DFT results

Within OFR2, Ir₂Co₄Pt [Imm2] (remark: another spin order may be lower) is found to have a total magnetic moment of 5.36 μB per formula unit. FeCo2NiB2 [Cm] was studied in DFT (PBEsol) (remark: another spin order may be lower), where its total magnetic moment equals 3.61 μB per formula unit. CsBa₂PtAg₄ [R-3m] was studied in DFT (r2SCAN), where its total magnetic moment equals 0.00 μB per formula unit. BaSrTh₂Sc₄Pt₂Ge₂N₂ [Pmma] was studied in DFT (r2SCAN), where its total magnetic moment equals 0.00 μB per formula unit. Within DFT (r2SCAN), BaHfAl [Pmmm] is found to have a total magnetic moment of 0.1 μB per formula unit. NbMoO₅ [P-1] was studied in DFT (r2SCAN), where its total magnetic moment equals 0.00 μB per formula unit. Within DFT (PBE), tetragonal La₄Ni₃O₁₀ (remark: doubtful) is found to have a total magnetic moment of 0.00 μB per formula unit. CsPuGeSe₃ [P2₁/m] was studied in r2SCAN+rVV10, where its total magnetic moment equals 5.00 μB per formula unit. Ti₂SnO₆ [P-31m] was studied in DFT (r2SCAN), where its total magnetic moment equals 0.00 μB per formula unit. hexagonal MnAs was studied in DFT (r2SCAN), where its total magnetic moment equals 3.7 μB per formula unit. Within r2SCAN+U, Li₂CdMoF₈ [C2/m] is found to have a total magnetic moment of 2.00 μB per formula unit. Within LDA (VWN), Fe₂CoNi [P2/m] is found to have a total magnetic moment of 7.30 μB per formula unit.